First-principles data

* LiBa2Zn in R3m: rev-vdW-DF2 cell volume V (hexagonal axes) 478.1 Å³, number of formula units Z 3
* glaserite-type Rb3NaRu2O8: r2SCAN cell volume V 251.0 Å³, number of atoms in the cell 14